First-principles data

r2SCAN run on ZrMnFeP2 in I-4m2 finished: E_hull = 173 meV atom⁻¹, cohesive energy = 4.84 eV per atom, D(E_F) = 0.53 per eV per atom, bare electronic specific heat coefficient γ = 6.25 mJ/(mol K²), calculated density = 6.81 g/cm3
r2SCAN+rVV10 run on Ag6ReCl12 in R-3, #148 finished: E_hull = 11 meV atom⁻¹, cohesive energy = 2.97 eV per atom, D(E_F) = 0.42 per eV per atom, bare electronic specific heat coefficient γ = 18.6 mJ/(mol K²), calculated density = 4.80 g/cm3, heat of formation with spin-orbit effects included = -0.718 eV per atom
r2SCAN run on Zn2CrN3 in Cmc21, #36 finished: E_hull = 42 meV atom⁻¹, cohesive energy = 3.76 eV per atom, D(E_F) = 0.16 per eV per atom, bare electronic specific heat coefficient γ = 2.34 mJ/(mol K²), calculated density = 5.51 g/cm3
r2SCAN run on Y4Cu2AuZn in R-3m, #166 finished: E_hull = 22 meV atom⁻¹, cohesive energy = 4.08 eV per atom, D(E_F) = 0.58 per eV per atom, bare electronic specific heat coefficient γ = 11.04 mJ/(mol K²), calculated density = 7.08 g/cm3, heat of formation with spin-orbit effects included = -0.448 eV per atom
r2SCAN run on Y2Pt9Sb in P4/mmm, #123 finished: E_hull = 47 meV atom⁻¹, cohesive energy = 5.93 eV per atom, D(E_F) = 0.45 per eV per atom, bare electronic specific heat coefficient γ = 12.7 mJ/(mol K²), calculated density = 16.75 g/cm3, heat of formation with spin-orbit effects included = -0.724 eV per atom
r2SCAN run on CaAu7 in Fm-3m, #225 finished: E_hull = 107 meV atom⁻¹, cohesive energy = 3.49 eV per atom, D(E_F) = 0.38 per eV per atom, bare electronic specific heat coefficient γ = 7.20 mJ/(mol K²), calculated density = 16 g/cm3, heat of formation with spin-orbit effects included = -0.230 eV per atom
r2SCAN run on WCo3 in I4/mmm, #139 finished: E_hull = 140 meV atom⁻¹, cohesive energy = 5.40 eV per atom, D(E_F) = 0.53 per eV per atom, bare electronic specific heat coefficient γ = 5.00 mJ/(mol K²), calculated density = 13.05 g/cm3, heat of formation with spin-orbit effects included = 0.145 eV per atom
r2SCAN run on Ra2AmB6O12 in R-3 finished: E_hull = 17 meV atom⁻¹, cohesive energy = 6.46 eV per atom, D(E_F) = 0.05 per eV per atom, bare electronic specific heat coefficient γ = 2.3 mJ/(mol K²), calculated density = 5.46 g/cm3, heat of formation with spin-orbit effects included = -2.812 eV per atom
r2SCAN run on Sr2Rh3IrAs4 in P-4m2 finished: E_hull = 52 meV atom⁻¹, cohesive energy = 4.65 eV per atom, D(E_F) = 0.53 per eV per atom, bare electronic specific heat coefficient γ = 12.6 mJ/(mol K²), calculated density = 8.67 g/cm3, heat of formation with spin-orbit effects included = -0.794 eV per atom
r2SCAN run on LaNi3CuZn in P2/m, #10 finished: E_hull = 4 meV atom⁻¹, cohesive energy = 4.16 eV per atom, D(E_F) = 0.33 per eV per atom, bare electronic specific heat coefficient γ = 4.68 mJ/(mol K²), calculated density = 8.31 g/cm3
r2SCAN run on MgPt8In2 in Immm finished: E_hull = 69 meV atom⁻¹, cohesive energy = 5.18 eV per atom, D(E_F) = 0.73 per eV per atom, bare electronic specific heat coefficient γ = 18.9 mJ/(mol K²), calculated density = 16.31 g/cm3, heat of formation with spin-orbit effects included = -0.427 eV per atom
r2SCAN run on Ti2AlN in R-3m, #166 finished: E_hull = 68 meV atom⁻¹, cohesive energy = 5.66 eV per atom, D(E_F) = 0.44 per eV per atom, bare electronic specific heat coefficient γ = 4.12 mJ/(mol K²), calculated density = 4.31 g/cm3; vs experiment: Ti2AlN (H phase, P63/mmc): density 4.31 g/cm³ (298 K, from X-ray lattice parameters); Ti2AlN (MAX phase, P63/mmc): Sommerfeld coefficient 5.92 mJ/(mol K²) (low-temperature heat capacity)
r2SCAN run on Y3FeAg in P21/m finished: E_hull = 61 meV atom⁻¹, cohesive energy = 4.06 eV per atom, D(E_F) = 0.65 per eV per atom, bare electronic specific heat coefficient γ = 7.70 mJ/(mol K²), calculated density = 5.64 g/cm3
r2SCAN run on Pd4Zn2InSn in P4/mmm, #123 finished: E_hull = 47 meV atom⁻¹, cohesive energy = 3.65 eV per atom, D(E_F) = 0.34 per eV per atom, bare electronic specific heat coefficient γ = 6.32 mJ/(mol K²), calculated density = 10.35 g/cm3, heat of formation with spin-orbit effects included = -0.516 eV per atom
r2SCAN run on Ca3Pt3Cu in Cmcm, #63 finished: E_hull = 17 meV atom⁻¹, cohesive energy = 4.74 eV per atom, D(E_F) = 0.38 per eV per atom, bare electronic specific heat coefficient γ = 6.23 mJ/(mol K²), calculated density = 8.56 g/cm3, heat of formation with spin-orbit effects included = -0.819 eV per atom
r2SCAN run on MgPt9Al2 in P4/mmm, #123 finished: E_hull = 12 meV atom⁻¹, cohesive energy = 5.69 eV per atom, D(E_F) = 0.73 per eV per atom, bare electronic specific heat coefficient γ = 20.6 mJ/(mol K²), calculated density = 17.08 g/cm3, heat of formation with spin-orbit effects included = -0.658 eV per atom